GaGe6Te8 in R-3, no. 148 / r2SCAN+rVV10 / unit cell volume (hexagonal axes, Z = 3): 1330 Å³
CdHgSn2S4 in P3m1, no. 156 / PBEsol / unit cell volume: 205.1 Å³ / number of atoms in the cell: 8
Zr2NiP in Amm2, no. 38 / AM05 / cell volume: 129.7 Å³ / number of atoms in the cell: 8 / volume per atom: 16.21 Å³
Ti6PdSb2 in P-62m, no. 189 / HSE06 / unit cell volume: 159.6 Å³ / number of atoms in the cell: 9